Calculated properties

formula	space group	case	functional	result
monoclinic Ga2 Pt4 Zn5	P2/m	-	r2SCAN	mean Bader atomic volume of platinum 20.5 Å^3; mean Bader atomic volume of zinc 13.0 Å^3; mean Bader atomic volume of gallium 14.8 Å^3
triclinic Mg1 O8 P2 Sr1 V1	P1̄	-	r²SCAN+U	Sr root mean square displacement (1D RMSD) at 0 K 0.042 Å; Mg root mean square displacement (1D RMSD) at 0 K 0.054 Å; V root mean square displacement (1D RMSD) at 0 K 0.040 Å; P root mean square displacement (1D RMSD) at 0 K 0.040 Å; O root mean square displacement (1D RMSD) at 0 K 0.057 Å
rhombohedral P3 Se1 Te4 Y8	R3̄m	-	r²SCAN+rVV10	avg. Bader charge (Y) 1.72 e; avg. Bader charge (P) -2.15 e; avg. Bader charge (Te) -1.43 e; avg. Bader charge (Se) -1.63 e
monoclinic C₈H₄CaO₄	P2₁/c	-	r²SCAN+rVV10 shifted to the HSE06 gap	E_onset (direct absorption, α = 1/μm) 5.19 eV; calculated absorption edge offset above Eg 0.03 eV; E_onset (direct absorption, α = 10/μm) 5.22 eV; direct absorption coefficient at 589 nm 0.00 per μm; ideal solar cell efficiency for a 0.5 μm thick absorber with direct absorption only 0.0 %
HfSnS3Se	Cm	-2.4% uniaxial strain along [010]	r2SCAN	DOS near EF (about ±0.2 eV) 0.080 states/eV per atom
monoclinic Nb2 S4 Se2 W1	Cm	-	rev-vdW-DF2	sliding barrier ΔE_slide 2.24 meV/Å^2; sliding energy barrier (higher value if there are two interlayer gaps) 2.24 meV/Å^2
cubic Ba6 N1 S1 Sn2	Fm3̄m	-	r²SCAN+rVV10	Ba 5d contribution to N(EF) in states per eV per Ba atom 0.43; Sn 5s contribution to N(EF) in states per eV per Sn atom 0.007; Sn 5p contribution to N(EF) in states per eV per Sn atom 2.42; N 2p contribution to N(EF) in states per eV per N atom 0.012; S 3p contribution to N(EF) in states per eV per S atom 0.010
SbP4O12	C2/c	-	r2SCAN	Sb 5s contribution to N(EF) in states per eV per Sb atom 1.05; Sb 5p contribution to N(EF) in states per eV per Sb atom 0.012; P 3p contribution to N(EF) in states per eV per P atom 0.022; O 2p contribution to N(EF) in states per eV per O atom 0.088